Simulation summary

Q: What does PBEsol give for tetragonal Co2 Fe5 Ni1 [P42/mmc]?
A: The theoretical density is 8.578 g/cm3, the mean distance to the closest neighbouring atom is 2.424 Å, the unit-cell parameter a is 5.591 Å and the lattice parameter c is 5.646 Å.

Task: estimate the r2SCAN result for orthorhombic Pd1 Y2 Zn5 [Cmcm].
Answer: mean Bader atomic volume of yttrium 16.2 Å3, mean Bader atomic volume of palladium 27.2 Å3 and mean Bader atomic volume of zinc 17.6 Å3